Compound  Symmetry  Functional  Result
Sr2Pt3GaAl4  P-4m2  r²SCAN  density of states at the Fermi level with spin-orbit coupling 0.46 per eV per atom
IrZn2  I4/mmm  r²SCAN  density of states at the Fermi level with spin-orbit coupling 0.25 per eV per atom; binding energy per atom relative to free atoms (SOC included) 3.32 eV/atom
Tl4Pd2SrBa  Amm2  r²SCAN  density of states at the Fermi level with spin-orbit coupling 0.45 per eV per atom
BeHgPO4  Pna2_1  r²SCAN  density of states at the Fermi level with spin-orbit coupling 0.04 per eV per atom
Ti5NbBi2  P-4m2  r²SCAN  density of states at the Fermi level with spin-orbit coupling 0.56 per eV per atom
Ga2Ir3Nb  P4/mmm  r²SCAN  density of states at the Fermi level with spin-orbit coupling 0.28 per eV per atom
Sn3Al3La2  Pmmm  r²SCAN  density of states at the Fermi level with spin-orbit coupling 0.56 per eV per atom
Ag4Te2S  C2/m  r²SCAN  density of states at the Fermi level with spin-orbit coupling 0.16 per eV per atom
Mo2Hf  Fd-3m  r²SCAN  density of states at the Fermi level with spin-orbit coupling 0.47 per eV per atom
CuPtCaGe2  I-4m2  r²SCAN  density of states at the Fermi level with spin-orbit coupling 0.43 per eV per atom
Sc3HfCo8  R3m  r²SCAN  density of states at the Fermi level with spin-orbit coupling 0.96 per eV per atom; binding energy per atom relative to free atoms (SOC included) 4.86 eV/atom
BiCuHf  I4/mmm  r²SCAN+rVV10  density of states at the Fermi level with spin-orbit coupling 0.43 per eV per atom
Bi2Hf  I4/mcm  r²SCAN+rVV10  density of states at the Fermi level with spin-orbit coupling 0.44 per eV per atom
Ac2Mn2As2O3  I4/mmm  r²SCAN  density of states at the Fermi level with spin-orbit coupling 0.22 per eV per atom
AuPd2Nb  Pm  r²SCAN  density of states at the Fermi level with spin-orbit coupling 0.56 per eV per atom
BaAu5  R32  r²SCAN  density of states at the Fermi level with spin-orbit coupling 0.28 per eV per atom
Y2IrAu3Ga4  P-4m2  r²SCAN  density of states at the Fermi level with spin-orbit coupling 0.42 per eV per atom
Au6Cu6La  Immm  r²SCAN  density of states at the Fermi level with spin-orbit coupling 0.32 per eV per atom
Fe2NbTa  P4/mmm  r²SCAN  density of states at the Fermi level with spin-orbit coupling 0.72 per eV per atom; binding energy per atom relative to free atoms (SOC included) 5.77 eV/atom
Y2SnBi  Cmcm  r²SCAN+rVV10  density of states at the Fermi level with spin-orbit coupling 0.33 per eV per atom
Zn2IrSc8  C2/m  r²SCAN  density of states at the Fermi level with spin-orbit coupling 0.61 per eV per atom; binding energy per atom relative to free atoms (SOC included) 4.14 eV/atom
IrRu2Cr  Pnma  r²SCAN  density of states at the Fermi level with spin-orbit coupling 0.75 per eV per atom; binding energy per atom relative to free atoms (SOC included) 5.55 eV/atom
Al4TaZr  F-43m  r²SCAN  density of states at the Fermi level with spin-orbit coupling 0.38 per eV per atom; binding energy per atom relative to free atoms (SOC included) 4.99 eV/atom
Zn2Au2Ag3  Immm  r²SCAN  density of states at the Fermi level with spin-orbit coupling 0.31 per eV per atom